Calculated properties

* Co2AuSn2 (space group P3m1, trigonal), 3 GPa: PBEsol+DMFT Sommerfeld coefficient 20.695 mJ/(mol K²)
* Rh2NbGa (space group I4/mmm, tetragonal): r²SCAN convex hull distance ΔE_hull 0.0 meV per atom, cohesive energy 5.73 eV atom⁻¹, N(E_F) 0.35 per eV per atom, band value of the electronic specific heat coefficient 3.28 mJ/(mol K²), mass per unit volume 10.4 g/cm^3
* Hf3Ga (space group Pm-3m, cubic): r²SCAN convex hull distance ΔE_hull 92 meV per atom, cohesive energy 5.74 eV atom⁻¹, N(E_F) 0.73 per eV per atom, band value of the electronic specific heat coefficient 6.84 mJ/(mol K²), mass per unit volume 12.71 g/cm^3, formation energy per atom including spin-orbit coupling -0.253 eV atom⁻¹
* MoSeTe (space group P-3m1, trigonal), cell parameters taken from ZrSeTe: PBEsol+DMFT Sommerfeld coefficient 8.226 mJ/(mol K²)
* FeB-type manganese monoboride (MnB) (space group Pnma, orthorhombic): PBEsol+DMFT Sommerfeld coefficient 19.496 mJ/(mol K²); vs measured: Sommerfeld coefficient = 5.48 mJ/(mol K²)
* Pd4GeP (space group Pnma, orthorhombic): r²SCAN convex hull distance ΔE_hull 29 meV per atom, cohesive energy 4.43 eV atom⁻¹, N(E_F) 0.29 per eV per atom, band value of the electronic specific heat coefficient 4.08 mJ/(mol K²), mass per unit volume 10.01 g/cm^3
* Sr5Bi3F (space group I4/mcm, tetragonal): r2SCAN+rVV10 isochoric heat capacity C_V at T = 50 K 124.2 J/(mol K), isochoric heat capacity C_V at T = 100 K 182.7 J/(mol K), isochoric heat capacity C_V at T = 200 K 211.5 J/(mol K), isochoric heat capacity C_V at T = 298 K 218.7 J/(mol K), isochoric heat capacity C_V at T = 600 K 223.2 J/(mol K), isochoric heat capacity C_V at T = 1000 K 224.1 J/(mol K)
* Hf5VRh4 (space group P4/mmm, tetragonal): r²SCAN convex hull distance ΔE_hull 34 meV per atom, cohesive energy 6.56 eV atom⁻¹, N(E_F) 0.71 per eV per atom, band value of the electronic specific heat coefficient 16.7 mJ/(mol K²), mass per unit volume 12.95 g/cm^3, formation energy per atom including spin-orbit coupling -0.744 eV atom⁻¹
* bulk AuPb3: r²SCAN reaction volume change ΔV/V_0 (elements → compound) -0.934 %, formation energy (E_form) -24.24 kJ/mol, energy relative to competing phases -0.60 kJ/mol, tensile modulus 31.9 GPa, bulk modulus (K) 53 GPa, rigidity modulus 11 GPa
* Ag4Mg2F9 (space group C2/c, monoclinic): r²SCAN convex hull distance ΔE_hull 70 meV per atom, cohesive energy 3.72 eV atom⁻¹, N(E_F) 0.43 per eV per atom, band value of the electronic specific heat coefficient 15.2 mJ/(mol K²), mass per unit volume 5.19 g/cm^3
* Cu7O4(TeO4)2(SO4)2 (space group P-1, triclinic): r²SCAN convex hull distance ΔE_hull 153 meV per atom, cohesive energy 3.88 eV atom⁻¹, N(E_F) 0.19 per eV per atom, band value of the electronic specific heat coefficient 14.0 mJ/(mol K²), mass per unit volume 4.64 g/cm^3, formation energy per atom including spin-orbit coupling -0.830 eV atom⁻¹
* Ca3InSn3 (space group C2/m, monoclinic): r²SCAN convex hull distance ΔE_hull 37 meV per atom, cohesive energy 3.27 eV atom⁻¹, N(E_F) 0.40 per eV per atom, band value of the electronic specific heat coefficient 6.51 mJ/(mol K²), mass per unit volume 4.77 g/cm^3, formation energy per atom including spin-orbit coupling -0.638 eV atom⁻¹
* GeTi3C3Sn (space group Amm2, orthorhombic): PBEsol+DMFT Sommerfeld coefficient 9.096 mJ/(mol K²)
* Y2FeAl8 (space group P4/mmm, tetragonal): r²SCAN convex hull distance ΔE_hull 36 meV per atom, cohesive energy 4.17 eV atom⁻¹, N(E_F) 0.29 per eV per atom, band value of the electronic specific heat coefficient 7.6 mJ/(mol K²), mass per unit volume 3.76 g/cm^3
* YNiRhIn (space group F-43m, cubic): r²SCAN convex hull distance ΔE_hull 114 meV per atom, cohesive energy 4.69 eV atom⁻¹, N(E_F) 0.82 per eV per atom, band value of the electronic specific heat coefficient 7.72 mJ/(mol K²), mass per unit volume 8.61 g/cm^3
* Ca2RuCuO6 (space group R3): PBEsol+DMFT Sommerfeld coefficient 54.93 mJ/(mol K²)